{"formula": "BaVF5", "sg": "P212121", "xc": "r2SCAN+U", "principal component of the electric field gradient at the barium site [×10²¹ V/m²]": 2.71, "barium electric field gradient (EFG) asymmetry parameter": 0.72, "magnitude of the Ba quadrupole coupling constant [MHz]": 15.5, "highest nuclear quadrupole resonance frequency of barium [MHz]": 8.38, "principal component of the electric field gradient at the vanadium site [×10²¹ V/m²]": -8.53, "vanadium electric field gradient (EFG) asymmetry parameter": 0.38}
{"formula": "SrOHBr", "sg": "C2/m, no. 12", "xc": "r²SCAN", "principal component of the electric field gradient at the bromine site [×10²¹ V/m²]": 1.90, "bromine electric field gradient (EFG) asymmetry parameter": 0.02, "magnitude of the Br quadrupole coupling constant [MHz]": 14.1, "highest nuclear quadrupole resonance frequency of bromine [MHz]": 7.07}
{"formula": "NbCr2Pt8", "sg": "Immm", "xc": "r²SCAN", "principal component of the electric field gradient at the niobium site [×10²¹ V/m²]": 1.65, "niobium electric field gradient (EFG) asymmetry parameter": 0.02, "magnitude of the Nb quadrupole coupling constant [MHz]": 12.7, "highest nuclear quadrupole resonance frequency of niobium [MHz]": 2.12, "principal component of the electric field gradient at the chromium site [×10²¹ V/m²]": -0.90}
{"formula": "PdTiHf₄", "sg": "P4/mmm, no. 123", "xc": "r²SCAN", "principal component of the electric field gradient at the titanium site [×10²¹ V/m²]": -0.18, "titanium electric field gradient (EFG) asymmetry parameter": 0.00, "magnitude of the Ti quadrupole coupling constant [MHz]": 1.06, "highest nuclear quadrupole resonance frequency of titanium [MHz]": 0.227, "principal component of the electric field gradient at the palladium site [×10²¹ V/m²]": -5.47, "palladium electric field gradient (EFG) asymmetry parameter": 0.00}
{"formula": "GaZn₄Ba₂", "sg": "P2₁/m, no. 11", "xc": "r²SCAN", "principal component of the electric field gradient at the gallium site [×10²¹ V/m²]": 4.08, "gallium electric field gradient (EFG) asymmetry parameter": 0.43, "magnitude of the Ga quadrupole coupling constant [MHz]": 16.9, "highest nuclear quadrupole resonance frequency of gallium [MHz]": 8.69}
{"formula": "Ta₂AlO₆", "sg": "P4₂/mnm, no. 136", "xc": "r²SCAN", "principal component of the electric field gradient at the aluminum site [×10²¹ V/m²]": -0.91, "aluminum electric field gradient (EFG) asymmetry parameter": 0.52, "magnitude of the Al quadrupole coupling constant [MHz]": 3.22, "highest nuclear quadrupole resonance frequency of aluminum [MHz]": 0.923, "principal component of the electric field gradient at the tantalum site [×10²¹ V/m²]": -7.26, "tantalum electric field gradient (EFG) asymmetry parameter": 0.67}
{"formula": "Zn₂AgBa₅", "sg": "I4/mcm, no. 140", "xc": "r²SCAN", "principal component of the electric field gradient at the silver site [×10²¹ V/m²]": -7.85, "silver electric field gradient (EFG) asymmetry parameter": 0.00, "principal component of the electric field gradient at the zinc site [×10²¹ V/m²]": -3.43, "zinc electric field gradient (EFG) asymmetry parameter": 0.42, "magnitude of the Zn quadrupole coupling constant [MHz]": 10.1, "highest nuclear quadrupole resonance frequency of zinc [MHz]": 2.94}
{"formula": "BiNiO₅As", "sg": "P1̄, no. 2", "xc": "r2SCAN+U", "principal component of the electric field gradient at the bismuth site [×10²¹ V/m²]": -74.8, "bismuth electric field gradient (EFG) asymmetry parameter": 0.37, "magnitude of the Bi quadrupole coupling constant [MHz]": 763, "highest nuclear quadrupole resonance frequency of bismuth [MHz]": 126, "principal component of the electric field gradient at the nickel site [×10²¹ V/m²]": 2.55, "nickel electric field gradient (EFG) asymmetry parameter": 0.24}
{"formula": "Ba₃Ge₂B₆O₁₆", "sg": "P1̄, no. 2", "xc": "r²SCAN", "principal component of the electric field gradient at the germanium site [×10²¹ V/m²]": -3.44, "germanium electric field gradient (EFG) asymmetry parameter": 0.49, "magnitude of the Ge quadrupole coupling constant [MHz]": 16.3, "highest nuclear quadrupole resonance frequency of germanium [MHz]": 2.66}
{"formula": "LiNO₂·H₂O", "sg": "P2₁/c, no. 14", "xc": "r2SCAN+rVV10", "principal component of the electric field gradient at the lithium site [×10²¹ V/m²]": 0.077, "lithium electric field gradient (EFG) asymmetry parameter": 0.18, "magnitude of the Li quadrupole coupling constant [MHz]": 0.075, "highest nuclear quadrupole resonance frequency of lithium [MHz]": 0.037, "principal component of the electric field gradient at the nitrogen site [×10²¹ V/m²]": -11.4, "nitrogen electric field gradient (EFG) asymmetry parameter": 0.31}
{"formula": "Cu₂CaS₂", "sg": "Pnma, no. 62", "xc": "r²SCAN", "principal component of the electric field gradient at the calcium site [×10²¹ V/m²]": -1.80, "calcium electric field gradient (EFG) asymmetry parameter": 0.24, "magnitude of the Ca quadrupole coupling constant [MHz]": 1.77, "highest nuclear quadrupole resonance frequency of calcium [MHz]": 0.378}
{"formula": "Cr₂NiTe₆", "sg": "P3̄1m, no. 162", "xc": "r2SCAN+rVV10", "principal component of the electric field gradient at the nickel site [×10²¹ V/m²]": 1.02, "nickel electric field gradient (EFG) asymmetry parameter": 0.00, "magnitude of the Ni quadrupole coupling constant [MHz]": 4.00, "highest nuclear quadrupole resonance frequency of nickel [MHz]": 2.00, "principal component of the electric field gradient at the chromium site [×10²¹ V/m²]": 0.90, "chromium electric field gradient (EFG) asymmetry parameter": 0.00}
{"formula": "In₂Pt₂O₇", "sg": "Fd3̄m, no. 227", "xc": "r²SCAN", "principal component of the electric field gradient at the indium site [×10²¹ V/m²]": -9.13, "indium electric field gradient (EFG) asymmetry parameter": 0.00, "magnitude of the In quadrupole coupling constant [MHz]": 170, "highest nuclear quadrupole resonance frequency of indium [MHz]": 28.4}
{"formula": "Ni₁₄MoNb", "sg": "P4/mmm, no. 123", "xc": "r²SCAN", "principal component of the electric field gradient at the niobium site [×10²¹ V/m²]": -0.65, "niobium electric field gradient (EFG) asymmetry parameter": 0.00, "magnitude of the Nb quadrupole coupling constant [MHz]": 5.04, "highest nuclear quadrupole resonance frequency of niobium [MHz]": 0.840, "principal component of the electric field gradient at the molybdenum site [×10²¹ V/m²]": 1.57, "molybdenum electric field gradient (EFG) asymmetry parameter": 0.00}
{"formula": "Au₂PbS₄", "sg": "I4₁/a, no. 88", "xc": "r²SCAN", "principal component of the electric field gradient at the lead site [×10²¹ V/m²]": 6.70, "lead electric field gradient (EFG) asymmetry parameter": 0.00, "principal component of the electric field gradient at the sulfur site [×10²¹ V/m²]": -15.7, "sulfur electric field gradient (EFG) asymmetry parameter": 0.67, "magnitude of the S quadrupole coupling constant [MHz]": 26.4, "highest nuclear quadrupole resonance frequency of sulfur [MHz]": 14.2}
{"formula": "Ta₂Rb₃BS₁₁", "sg": "Cc, no. 9", "xc": "r2SCAN+rVV10", "principal component of the electric field gradient at the boron site [×10²¹ V/m²]": 2.24, "boron electric field gradient (EFG) asymmetry parameter": 0.27, "magnitude of the B quadrupole coupling constant [MHz]": 2.20, "highest nuclear quadrupole resonance frequency of boron [MHz]": 1.11}
{"formula": "C₂₁H₁₆NOP", "sg": "P1̄, no. 2", "xc": "r2SCAN+rVV10", "principal component of the electric field gradient at the phosphorus site [×10²¹ V/m²]": -12.6, "phosphorus electric field gradient (EFG) asymmetry parameter": 0.03, "principal component of the electric field gradient at the oxygen site [×10²¹ V/m²]": -13.2, "oxygen electric field gradient (EFG) asymmetry parameter": 0.61, "magnitude of the O quadrupole coupling constant [MHz]": 8.15, "highest nuclear quadrupole resonance frequency of oxygen [MHz]": 2.30}
{"formula": "VSnSrO₅", "sg": "C2/c, no. 15", "xc": "r2SCAN+U", "principal component of the electric field gradient at the strontium site [×10²¹ V/m²]": 11.9, "strontium electric field gradient (EFG) asymmetry parameter": 0.27, "magnitude of the Sr quadrupole coupling constant [MHz]": 87.6, "highest nuclear quadrupole resonance frequency of strontium [MHz]": 14.5, "principal component of the electric field gradient at the tin site [×10²¹ V/m²]": -16.1, "tin electric field gradient (EFG) asymmetry parameter": 0.24}
{"formula": "Rh₂ZrSr", "sg": "P4/mmm, no. 123", "xc": "r²SCAN", "principal component of the electric field gradient at the strontium site [×10²¹ V/m²]": -8.76, "strontium electric field gradient (EFG) asymmetry parameter": 0.00, "magnitude of the Sr quadrupole coupling constant [MHz]": 64.6, "highest nuclear quadrupole resonance frequency of strontium [MHz]": 10.8, "principal component of the electric field gradient at the zirconium site [×10²¹ V/m²]": 1.30, "zirconium electric field gradient (EFG) asymmetry parameter": 0.00}
{"formula": "Sc₂K₂Sb₂S", "sg": "I4/mmm, no. 139", "xc": "r2SCAN+rVV10", "principal component of the electric field gradient at the sulfur site [×10²¹ V/m²]": -0.66, "sulfur electric field gradient (EFG) asymmetry parameter": 0.00, "magnitude of the S quadrupole coupling constant [MHz]": 1.11, "highest nuclear quadrupole resonance frequency of sulfur [MHz]": 0.553}
{"formula": "Pb₂Tl₂Ge₂O₇", "sg": "P3̄m1, no. 164", "xc": "r²SCAN", "principal component of the electric field gradient at the thallium site [×10²¹ V/m²]": 1.51, "thallium electric field gradient (EFG) asymmetry parameter": 0.00, "principal component of the electric field gradient at the lead site [×10²¹ V/m²]": -36.2, "lead electric field gradient (EFG) asymmetry parameter": 0.00, "principal component of the electric field gradient at the germanium site [×10²¹ V/m²]": 8.99, "germanium electric field gradient (EFG) asymmetry parameter": 0.00}
{"formula": "Sr2Mn3(HPO4)2(PO4)2", "sg": "P21/c", "xc": "r2SCAN+U", "principal component of the electric field gradient at the strontium site [×10²¹ V/m²]": 4.74, "strontium electric field gradient (EFG) asymmetry parameter": 0.60, "magnitude of the Sr quadrupole coupling constant [MHz]": 35.0, "highest nuclear quadrupole resonance frequency of strontium [MHz]": 5.66, "principal component of the electric field gradient at the hydrogen site [×10²¹ V/m²]": 1.94, "hydrogen electric field gradient (EFG) asymmetry parameter": 0.13}
{"formula": "Ag3OsI2F6", "sg": "C2/m", "xc": "r²SCAN", "principal component of the electric field gradient at the iodine site [×10²¹ V/m²]": 21.5, "iodine electric field gradient (EFG) asymmetry parameter": 0.57, "magnitude of the I quadrupole coupling constant [MHz]": 357, "highest nuclear quadrupole resonance frequency of iodine [MHz]": 101}
{"formula": "MoRa₂F₈", "sg": "C2/m, no. 12", "xc": "r2SCAN+U", "principal component of the electric field gradient at the radium site [×10²¹ V/m²]": 26.9, "radium electric field gradient (EFG) asymmetry parameter": 0.10, "principal component of the electric field gradient at the molybdenum site [×10²¹ V/m²]": -13.7, "molybdenum electric field gradient (EFG) asymmetry parameter": 0.78, "magnitude of the Mo quadrupole coupling constant [MHz]": 7.28, "highest nuclear quadrupole resonance frequency of molybdenum [MHz]": 2.00}